* PbTaSe2 (P-6m2): r2SCAN current spin polarization (I_maj − I_min)/(I_maj + I_min) 0.00 %, smallest principal plasma frequency 2.33 eV, highest Drude plasma frequency along any direction 4.67 eV, product of bulk resistivity and electron mean free path 21.3 10⁻¹⁶ Ω m², resistivity–mean free path product along the most favorable axis 16.4 10⁻¹⁶ Ω m², resistivity scaling figure of merit ρ0 × λ (worst axis) 52.2 10⁻¹⁶ Ω m²